Computed values

We ran r²SCAN on TlSrGaF6 in P312 and found that its unit cell volume (9 atoms) is 167.8 Å³.